Calculated properties

hybrid DFT (HSE06) gives W<sub>3</sub>Co (Pm-3n) (remark: another spin order may be lower) a net moment per formula unit of 2.66 μB.

hybrid DFT (HSE06) gives LaEuAg<sub>2</sub>Cu<sub>2</sub>Ge<sub>4</sub> (C222) (remark: another spin order may be lower) a magnetic moment per formula unit of 7.04 μB.